trigonal SnPtS2Se2 (P-3m1) by OFR2 => calculated band gap 0.36 eV
orthorhombic BaPd5Bi2 (Immm) by r2SCAN meta-GGA => states at Fermi level with spin-orbit coupling 0.53 per eV per atom